Computed values

Ni2Ge in P6_3/mmc ((0001) plane strained biaxially by +2%) was studied in r2SCAN meta-GGA, where its lowest q = 0 optical phonon frequency ν_opt (minus sign if imaginary) equals 78.61 1/cm.
C16H23N3O5 in P1 was studied in r²SCAN+rVV10 shifted to the HSE06 gap, where its static refractive index n(0) equals 1.73, its clamped-ion dielectric permittivity ε(∞) equals 2.99, its n at 589 nm equals 1.79, its long-wavelength birefringence equals 0.355, its birefringence at 589 nm equals 0.459 and its Abbe number Vd equals 14.
Ca2NiSn2 in C2/m was studied in r2SCAN meta-GGA, where its nickel electric field gradient (Vzz) equals 2.01 ×10²¹ V/m², its η of the EFG at Ni equals 0.24, its Ni quadrupolar coupling constant CQ (absolute value) equals 7.87 MHz and its frequency of the uppermost Ni NQR line equals 3.98 MHz.
Na2Au2UTe4 in C2/m was studied in HSE06 hybrid DFT, where its computed Eg^dir equals 0.84 eV.
Within r²SCAN+rVV10, SnP2O6F2 in P-3 is found to have an electron density-of-states effective mass of 0.73 m₀, an effective density of states at the conduction band edge at room temperature of 1.6e+19 cm⁻³, an energy of the next conduction band above the lowest one of 3.27 eV, a mh* of 4.9 m₀, a valence band DOS mass of 13 m₀ and an effective density of states at the valence band edge at room temperature of 1.2e+21 cm⁻³.
BeIn2Br4 in P2_1/m was studied in r²SCAN+rVV10, where its energy above the ground-state hull equals 0.0 meV per atom, its cohesive energy (E_coh) equals 3.08 eV atom⁻¹ and its density equals 4.48 g/cm³.
Within r²SCAN+rVV10, rhombohedral BaGeF6(11-20) on a trigonal HfS2(0001) substrate is found to have a work of separation (WoS) of 0.210 J m-2, a shortest nearest-neighbor distance across the interface of 2.90 Å and an interface dipole Δ of -0.00844 eV.
Within r²SCAN+SOC, RuAl3 in Cmcm (lattice fixed to that of NiAl3) is found to have a density of states within about 0.2 eV of the Fermi energy of 0.349 states/eV per atom.
Within r²SCAN+rVV10 shifted to the HSE06 gap, Na2PbTcCl8 in P2/m is found to have a static refractive index n(0) of 2.00, a clamped-ion dielectric permittivity ε(∞) of 4.01, a n at 589 nm of 2.07, a long-wavelength birefringence of 0.207, a birefringence at 589 nm of 0.139 and an absorption threshold for vertical transitions at α = 1 μm⁻¹ of 1.89 eV.
Within r²SCAN+rVV10, 1L-h-BN in contact with Sb(01-12) is found to have an unrelaxed interfacial cleavage energy of 0.283 J m-2, a height of the monolayer above the substrate surface of 3.644 Å, a contact work function of 4.276 eV and a change in vacuum level upon adsorption of the 2D material of -0.272 eV.
The (101) surface of VP2 in I4/mcm was studied in r2SCAN meta-GGA, where its E_surf equals 1.28 J m-2.
Cr_{Ti} in O66.67Ti33.33 glass was studied in HSE06 hybrid DFT (remark: this method failed its lab check; a learned potential made the glass), where its standard deviation of the (+1/0) charge transition level above the VBM across sites equals 0.17 eV, its standard deviation of the (0/-1) charge transition level above the VBM across sites equals 0.25 eV and its standard deviation of the (+1/-1) charge transition level above the VBM across sites equals 0.11 eV.